Task: estimate the DFT code (rVV10) result for Cu-[Al]-CHA zeolite with 1 Ge.
Answer: magnitude of the CO adsorption energy 152 kJ mol⁻¹, magnitude of the N2 adsorption energy 75.0 kJ mol⁻¹, magnitude of the CO2 adsorption energy 39.8 kJ mol⁻¹ and PLD 3.4 Å